Calculated properties

Compound	Symmetry	Functional	Result
Ga3Pd5Y2	No. 36	r2SCAN	ρλ along the worst axis 54.9 ×10⁻¹⁶ Ω m²
Ni6CuB2	Immm	r2SCAN	ρλ along the worst axis 19.9 ×10⁻¹⁶ Ω m²
CaCu3Mn3RuO12	R-3	r2SCAN+U	ρλ along the worst axis 42.5 ×10⁻¹⁶ Ω m²; spin polarisation of the current 58 %
CoIr4Rh5	No. 123	r2SCAN	ρλ along the worst axis 14.4 ×10⁻¹⁶ Ω m²
Rh4Zn3Ga	I4/mmm	r2SCAN	ρλ along the worst axis 9.73 ×10⁻¹⁶ Ω m²
Al4InPt3Sr2	No. 115	r2SCAN	ρλ along the worst axis 35.5 ×10⁻¹⁶ Ω m²
MnFeGe	P-3m1	r2SCAN	ρλ along the worst axis 18.5 ×10⁻¹⁶ Ω m²; spin polarisation of the current 18 %
Au3Ge4La2Zn	No. 115	r2SCAN	ρλ along the worst axis 38.8 ×10⁻¹⁶ Ω m²
Ba2Mg3In5	P-4m2	r2SCAN	ρλ along the worst axis 42.9 ×10⁻¹⁶ Ω m²
Al3Hf3Pd2Pt	No. 174	r2SCAN	ρλ along the worst axis 48.9 ×10⁻¹⁶ Ω m²
Sc3S4	I4/mmm	r2SCAN	ρλ along the worst axis 28.0 ×10⁻¹⁶ Ω m²
AsLa3S2	No. 71	r2SCAN+rVV10	ρλ along the worst axis 17.1 ×10⁻¹⁶ Ω m²
IrNb14W	No. 65	r2SCAN	ρλ along the worst axis 10.2 ×10⁻¹⁶ Ω m²
Y3ScRu4	P4/mmm	r2SCAN	ρλ along the worst axis 11.2 ×10⁻¹⁶ Ω m²
SmBCO (Sm-123)	-	r2SCAN	ρλ along the worst axis 513 ×10⁻¹⁶ Ω m²
Cu3Pt4Rh	No. 139	r2SCAN	ρλ along the worst axis 17.6 ×10⁻¹⁶ Ω m²
BPt6	No. 15	r2SCAN	ρλ along the worst axis 8.73 ×10⁻¹⁶ Ω m²
Al5BaInSr4	No. 187	r2SCAN	ρλ along the worst axis 31.7 ×10⁻¹⁶ Ω m²; spin polarisation of the current 7 %
TiVZn6	No. 187	r2SCAN	ρλ along the worst axis 31.7 ×10⁻¹⁶ Ω m²
Lu3Ru	Pnma	r2SCAN	ρλ along the worst axis 54.3 ×10⁻¹⁶ Ω m²
CTi2ZnZr	No. 123	r2SCAN	ρλ along the worst axis 30.5 ×10⁻¹⁶ Ω m²
AgBa2MgZn2	No. 72	r2SCAN	ρλ along the worst axis 43.0 ×10⁻¹⁶ Ω m²; spin polarisation of the current -6 %
Al3Cu2Zr2	No. 63	r2SCAN	ρλ along the worst axis 31.4 ×10⁻¹⁶ Ω m²
Mg3Ga3Sn	P63/m	r2SCAN	ρλ along the worst axis 14.4 ×10⁻¹⁶ Ω m²
Cs2Hg5	No. 12	r2SCAN	ρλ along the worst axis 49.8 ×10⁻¹⁶ Ω m²
Hf2GeAs	P4/mmm	r2SCAN	ρλ along the worst axis 14.9 ×10⁻¹⁶ Ω m²
Dy5Tl3	No. 193	r2SCAN	ρλ along the worst axis 39.3 ×10⁻¹⁶ Ω m²
Au2FeRh	No. 99	r2SCAN	ρλ along the worst axis 14.2 ×10⁻¹⁶ Ω m²; spin polarisation of the current 50 %
Ca2Fe3B5	C2	r2SCAN	ρλ along the worst axis 105 ×10⁻¹⁶ Ω m²
Mg2Sc	No. 141	r2SCAN	ρλ along the worst axis 41.1 ×10⁻¹⁶ Ω m²
Sb3ZnZr2	No. 115	r2SCAN	ρλ along the worst axis 39.1 ×10⁻¹⁶ Ω m²
Ir2NiSc3	No. 123	r2SCAN	ρλ along the worst axis 17.7 ×10⁻¹⁶ Ω m²